Simulation summary

When NaBiCl$_4$ (sodium tetrachlorobismuthate) in P2/c is calculated with r2SCAN, the shear modulus is 8 GPa and the tensile modulus is 22 GPa.

When P63/mmc Ta2GaC(0001) on F-43m CdS(111)A is calculated with r2SCAN+rVV10 (remark: this method failed a lab check: work of separation), the ideal work of separation (W$_{sep}$) is 3.09 J/m^2.

When Co$_7$Cr in Fm-3m is calculated with r2SCAN, the lattice parameter a is 7.078 Å.

When Ag$_2$PbS$_4$Zn in I-4 is calculated with r2SCAN, the lowest optical-branch frequency at the BZ center (negative for an imaginary mode) is 30.81 cm⁻¹.

When AlIn$_2$Ir$_2$PdZr$_3$ in Amm2 is calculated with r2SCAN (remark: metallic, and in good metals electrons carry most of the heat), the Pugh's ductility index (B/G) is 2.34, the longitudinal elastic wave velocity (v$_l$) is 4.78 km/s, the transverse sound velocity is 2.49 km/s, the average elastic wave velocity v$_m$ is 2.79 km/s, the T$_{Debye}$ is 314 K and the minimum lattice thermal conductivity is 0.78 W/mK.

When Cs8AuI4Cl3 in R-3m is calculated with r2SCAN+rVV10, the ΔE$_f$ is -1.76 eV per atom.

We ran PBEsol on SrCd5Bi4 in P-3m1 (-1% uniaxial strain along [11-20]) and found that its electronic density of states near the Fermi level (within about 0.2 eV) is 0.266 states/eV per atom, its ΔE vs. the undeformed cell is 0.238 meV per atom and its σ$_{uniaxial}$ (tensile > 0) is -0.244 GPa.

When n-type conduction in C$_3$H$_4$LiN$_7$O in P-1 is calculated with r2SCAN + spin-orbit coupling, the S (300 K, doping 1e+18 cm⁻³) is -581 uV/K, the S (300 K, doping 1e+19 cm⁻³) is -384 uV/K, the S (300 K, doping 1e+20 cm⁻³) is -195 uV/K and the S (300 K, doping 1e+21 cm⁻³) is -43 uV/K.

When Ag$_3$AlZn$_6$ in P2$_1$/m is calculated with r2SCAN, the 4d-projected electron count per Ag site in the occupied bands is 9.8, the occupied Ag 4d band centre relative to E$_F$ is -5.58 eV, the 3d-projected electron count per Zn site in the occupied bands is 10, the occupied Zn 3d band centre relative to E$_F$ is -7.91 eV, the 3p-projected electron count per Al site in the occupied bands is 3.1 and the occupied Al 3p band centre relative to E$_F$ is -4.37 eV.

We ran HSE06 + spin-orbit coupling on GeNa$_2$Zn in Cmcm and found that its Seebeck coefficient α at 300 K without doping is -24 uV/K, its Seebeck coefficient α at 600 K without doping is -35 uV/K and its Seebeck coefficient α at 900 K without doping is -45 uV/K.

We ran r2SCANh on Cd2HgMgTe4 in P1 and found that its theoretical VBM–CBM gap is 1.43 eV.

We ran r2SCAN on Ni$_3$V in Pmmn and found that its total magnetic moment per atom is 0.00 μB per atom.